DFT results

Within HSE06+SOC, electrons in the conduction band of orthorhombic ReLa₃O₈ [Cmcm, orthorhombic] is found to have a Seebeck coefficient S at T = 300 K and doping concentration 1e+18 cm⁻³ of -670 uV/K, a Seebeck coefficient S at T = 300 K and doping concentration 1e+19 cm⁻³ of -472 uV/K, a Seebeck coefficient S at T = 300 K and doping concentration 1e+20 cm⁻³ of -275 uV/K and a Seebeck coefficient S at T = 300 K and doping concentration 1e+21 cm⁻³ of -90 uV/K. orthorhombic MnNa₅O₄ [Pmn2₁, orthorhombic] was studied in r2SCAN+U shifted to the HSE06 gap, where its static refractive index n(0) equals 1.73, its high-frequency dielectric constant equals 2.98, its index of refraction at 589 nm equals 1.79, its long-wavelength birefringence equals 0.063, its Δn(589 nm) equals 0.078 and its V_d equals 12.